Computed values

* Mn₄P₆ON₁₂ [I4̄3m, cubic], absolute temperature 300 K: DFT-r2SCAN median group velocity vg of the heat carriers 4.1 km/s
* VSb₃Se₈ [R3̄m, rhombohedral], absolute temperature 300 K: r²SCAN+rVV10 median velocity of phonons carrying heat along the worst-conducting direction 1.2 km/s, median heat-carrier lifetime in the least thermally conductive direction 66 ps
* Zn3ScAlO6 [R3m], at 300 K: DFT-r2SCAN median velocity of phonons carrying heat along the best-conducting direction 2.3 km/s, median heat-carrier lifetime in the most thermally conductive direction 18 ps
* Ca2Cu2HfS5 [C2/m], at 300 K: DFT-r2SCAN median velocity of phonons carrying heat along the best-conducting direction 1.8 km/s, median heat-carrier lifetime in the most thermally conductive direction 4.4 ps